Within PET-MAD-S 1.6+D3(BJ) (machine-learned potential), Cd2SiGeAs4 (space group I-4) is found to have a unit cell volume (16 atoms) of 387.4 Å³ and a volume per atom of 24.21 Å³.